Compound  Symmetry  Theory  Unit cell volume (12 atoms) [Å³]
Ag2SbS3  Imm2, no. 44  r2SCAN+SOC  289.4